Calculated properties

Compound	Space group	Functional	Result
ZnTi2Te4	C2/m, No. 12	PBEsol	volume of the conventional unit cell (Z = 2) 330.8 Å³
GeSeTe	P21/m	rev-vdW-DF2	volume of the conventional unit cell (6 atoms) 162.3 Å³; volume per atom 27.06 Å³
Zn2HfO4	Fd-3m, No. 227	r²SCAN	volume of the conventional unit cell (Z = 8) 649.2 Å³; volume per atom 11.59 Å³
Sc4Co3B4	P6/mmm, No. 191	r²SCAN	volume of the conventional unit cell 275.9 Å³; number of atoms in the cell 22
Zn2CdSe2Te	Cmc21	HSE06	volume of the conventional unit cell (24 atoms) 642.1 Å³
TaNbSe8	P422, No. 89	PBEsol	volume of the conventional unit cell 220.5 Å³; number of formula units Z 1; volume per atom 22.05 Å³
Pd2AgSn2	P-3m1, No. 164	r²SCAN	volume of the conventional unit cell (Z = 1) 98.66 Å³
1T-hafnium(IV) selenide	P-3m1, No. 164	rev-vdW-DF2	volume of the conventional unit cell 74.45 Å³; number of atoms in the cell 3